Compound, Space group, Case, Method, Change of the net moment by a vacancy [μB]
BaAgInSe₃, Cmcm, neutral V_Ag, r2SCAN+rVV10, 0.00
UHfN₂, R-3m, neutral V_N, r2SCAN, 0.58
Sc₃Hf₄Co₆, P4/m, neutral V_Sc, r2SCAN, 0.24
Sc₄As₃Se, Cmmm, neutral V_Se, r2SCAN, 0.00
KCu₇S₄, P1, neutral V_Cu, r2SCAN, 0.00
Ti₅V₄C₆, C2/m, neutral Vac_C, r2SCAN, 0.00
Ni3AlO6, R3, neutral O vacancy, r2SCAN, 2
ZrTa₃C₄, I4/mmm, neutral V_C, r2SCAN, 0.00
LaVO4, P21/c, neutral O vacancy, r2SCAN, 0.00
Cs12Ag5BiAuTa5Te20Se4, C2, neutral Ag vacancy, r2SCAN, 0.80
ilmenite NaBiO3, R-3, neutral O vacancy, r2SCAN, 0.00
Sr₂NiNbO₆, I4/m, neutral V_O, r2SCAN+U, 2